Computed values

Compound	Symmetry	Case	Theory	Remark	Specific surface energy [J/m2]
Mg3(SO4)2(SeO4)	Cmcm	(1 1 1)-oriented surface	r²SCAN	may be polar	0.90
Bi3GaO6	Cmc21	(0 1 0)-oriented surface, 2 O termination above O	r²SCAN	-	0.39